{"formula": "cubic Laves phase Al2La", "xc": "r2SCAN", "elastic stiffness C11 [GPa]": 147, "elastic stiffness C12 [GPa]": 31.6, "elastic stiffness C44 [GPa]": 43.0, "lab value": "C11 = 144 GPa"}
{"formula": "GaAg4", "sg": "I4/m, No. 87", "xc": "r2SCAN", "elastic stiffness C11 [GPa]": 117, "elastic stiffness C12 [GPa]": 82.5, "elastic stiffness C13 [GPa]": 94.9, "elastic stiffness C33 [GPa]": 108, "elastic stiffness C44 [GPa]": 39.4, "elastic stiffness C66 [GPa]": 26.5}
{"formula": "GaZnNb", "sg": "Amm2, No. 38", "xc": "r2SCAN", "elastic stiffness C44 [GPa]": 108, "elastic stiffness C55 [GPa]": 102, "elastic stiffness C66 [GPa]": 101}
{"formula": "NiY4Se2S", "sg": "P2/m, No. 10", "xc": "r2SCAN", "elastic stiffness C44 [GPa]": 55.4, "elastic stiffness C55 [GPa]": 45.1, "elastic stiffness C66 [GPa]": 41.6, "elastic stiffness C15 [GPa]": -9.9, "elastic stiffness C25 [GPa]": 15.7, "elastic stiffness C35 [GPa]": -2.4}
{"formula": "Sr4NiGa3", "sg": "Pmm2", "xc": "r2SCAN", "elastic stiffness C11 [GPa]": 75.9, "elastic stiffness C12 [GPa]": 19.5, "elastic stiffness C13 [GPa]": 19.2, "elastic stiffness C22 [GPa]": 49.8, "elastic stiffness C23 [GPa]": 28.1, "elastic stiffness C33 [GPa]": 34.9}
{"formula": "TiCuZnIn", "sg": "Pmmm", "xc": "r2SCAN", "elastic stiffness C11 [GPa]": 160, "elastic stiffness C12 [GPa]": 98.2, "elastic stiffness C13 [GPa]": 71.6, "elastic stiffness C22 [GPa]": 134, "elastic stiffness C23 [GPa]": 91.6, "elastic stiffness C33 [GPa]": 161}
{"formula": "AlAgGe2O6", "sg": "C2/c, No. 15", "xc": "r2SCAN", "elastic stiffness C46 [GPa]": 6.5}
{"formula": "Ti4Zn5Ga", "sg": "C2/m", "xc": "r2SCAN", "elastic stiffness C11 [GPa]": 206, "elastic stiffness C12 [GPa]": 85.4, "elastic stiffness C13 [GPa]": 44.8, "elastic stiffness C22 [GPa]": 165, "elastic stiffness C23 [GPa]": 88.6, "elastic stiffness C33 [GPa]": 200}
{"formula": "14H-SiC", "xc": "r2SCAN", "elastic stiffness C11 [GPa]": 522, "elastic stiffness C12 [GPa]": 110, "elastic stiffness C13 [GPa]": 51.9, "elastic stiffness C33 [GPa]": 575, "elastic stiffness C44 [GPa]": 175, "elastic stiffness C14 [GPa]": -0.1}
{"formula": "Sn2K2Se5", "sg": "C2/c, No. 15", "xc": "r²SCAN+rVV10", "elastic stiffness C44 [GPa]": 12.9, "elastic stiffness C55 [GPa]": 16.9, "elastic stiffness C66 [GPa]": 19.0, "elastic stiffness C15 [GPa]": -0.9, "elastic stiffness C25 [GPa]": 0.7, "elastic stiffness C35 [GPa]": -0.7}
{"formula": "MnNbTi4", "sg": "C2/m, No. 12", "xc": "r2SCAN", "elastic stiffness C44 [GPa]": 45.0, "elastic stiffness C55 [GPa]": 51.0, "elastic stiffness C66 [GPa]": 66.0, "elastic stiffness C15 [GPa]": 3.8, "elastic stiffness C25 [GPa]": -6.4, "elastic stiffness C35 [GPa]": 0.1}
{"formula": "TaGaO4", "sg": "I41md, No. 109", "xc": "r2SCAN", "elastic stiffness C11 [GPa]": 454, "elastic stiffness C12 [GPa]": 50.6, "elastic stiffness C13 [GPa]": 165, "elastic stiffness C33 [GPa]": 440, "elastic stiffness C44 [GPa]": 109, "elastic stiffness C66 [GPa]": 53.7}